Computed values

When tetragonal AuCsI3 perovskite (I4/mmm, No. 139) (on the r2SCAN+rVV10 structure) is calculated with G0W0@r2SCAN, the calculated direct band gap is 0.93 eV. Experimentally, AuCsI3 (I4/mmm) has a band gap of 1.31 eV.

We ran HSE06 hybrid DFT on Li2MgAl2S5 (P21) and found that its calculated direct band gap is 4.99 eV.